DFT results

Calculations on Sn3Ge6SeS5Te3 (P31m) with PET-OMAD-S (machine-learned potential) yield a cell volume V (18 atoms) of 421.4 Å³.
Calculations on TlLa3 (Pm-3m) with GGA-PBE yield a cell volume V of 131.3 Å³ and a number of atoms in the cell of 4.
With rev-vdW-DF2, we obtain for Mo2SSe3 (Pmn2_1) a cell volume V of 238.5 Å³ and a number of atoms in the cell of 12.
With GGA-PBE, we obtain for blue gold (In2Au) a cell volume V of 299.2 Å³ and a number of formula units Z of 4.
With r2SCAN+rVV10, we obtain for Bi2Te2S (R-3m) a cell volume V (hexagonal axes) of 479.0 Å³ and a number of formula units Z of 3.
Calculations on Ga2CuLu (Cmcm) with r²SCAN yield a cell volume V of 269.1 Å³ and a number of atoms in the cell of 16.
Calculations on ScMnNS (P4/mmm) with PET-OMat-S (machine-learned potential) yield a cell volume V (4 atoms) of 54.31 Å³.
Calculations on MgSrGe2 (Pnma) with r²SCAN yield a cell volume V (16 atoms) of 383.7 Å³.
With r2SCAN+U, we obtain for BiMnO3 (Pnma) a cell volume V (Z = 4) of 243.6 Å³ and a volume per atom of 12.18 Å³.
With GGA-PBE, we obtain for AlGaLu2O6 (C2/m) a cell volume V of 223.7 Å³ and a number of formula units Z of 2.
With HSE, we obtain for Be2La2SiO7 (C2/c) a cell volume V of 548.6 Å³ and a number of atoms in the cell of 48.
Calculations on InBNAs (P3m1) with MACE-MPA-0 (machine-learned potential) yield a cell volume V (Z = 1) of 62.39 Å³.
Calculations on NiHfGe2Si2 (C2) with PET-OMat-S (machine-learned potential) yield a cell volume V (12 atoms) of 188.6 Å³.
Calculations on Al5Ru3 (Amm2) with BEEF-vdW yield a cell volume V of 232.0 Å³, a number of formula units Z of 2 and a volume per atom of 14.50 Å³.
With r²SCAN, we obtain for RbCd4P2As (R-3m) a cell volume V (hexagonal axes) of 624.8 Å³, a number of atoms in the cell of 24 and a volume per atom of 26.04 Å³.
With r2SCAN+rVV10, we obtain for AgTe2I (P2_1) a cell volume V (8 atoms) of 271.1 Å³.